Calculated properties

| Crystal | Method | Remark | Result |
|---|---|---|---|
| GaN covered by a-Zr0.9Ge0.1O2 | r2SCAN with hybrid band edges | a learned potential made the glass; this method failed a lab check: barrier for electrons | ΔE_c (Zr0.9Ge0.1O2 relative to GaN) 1.35 eV |
| RuAl(110) on Y2SiO5(−111) (X2 oxyorthosilicate structure) | r2SCAN+rVV10 with HSE06 band edges | - | Φ_Bn 2.69 eV |
| K/GaN(000-1) | r2SCAN with HSE06 band edges | this method failed its lab check | Φ_Bn 3.13 eV; Φ_Bp 0.02 eV |
| 1L WSe2 covered by a-MgSiO3 | r2SCAN with hybrid band edges | a learned potential made the glass; this method failed its lab check | ΔE_c (MgSiO3 relative to WSe2) 2.316 eV; ΔE_v (barrier for holes) 3.781 eV |